Within r²SCAN+U, Ac₃Ni₂AlO₉ (P-3m1) is found to have an energy above hull (E_hull) of 16 meV per atom, a DOS at EF of 0.08 per eV per atom, a γ_bare of 2.7 mJ/(mol K²), a density of 9.10 g/cc and a formation enthalpy with spin-orbit coupling of -2.861 eV per atom.

Within DFT (r2SCAN), Ca₂MnGaO₅ (Ima2) is found to have an energy above hull (E_hull) of 0.0 meV per atom, an atomization energy per atom of 5.37 eV per atom, a DOS at EF of 0.07 per eV per atom, a γ_bare of 1.44 mJ/(mol K²) and a density of 4.31 g/cc.

Within DFT (r2SCAN), DyNiAl (P-62m) is found to have an energy above hull (E_hull) of 7 meV per atom, a DOS at EF of 0.78 per eV per atom, a γ_bare of 5.49 mJ/(mol K²) and a density of 7.72 g/cc.

Within r²SCAN+rVV10, Rb₂CeCu₃Te₅ (C2/m) is found to have an energy above hull (E_hull) of 31 meV per atom, an atomization energy per atom of 3.63 eV per atom, a DOS at EF of 0.33 per eV per atom, a γ_bare of 8.6 mJ/(mol K²), a density of 5.76 g/cc and a formation enthalpy with spin-orbit coupling of -0.814 eV per atom.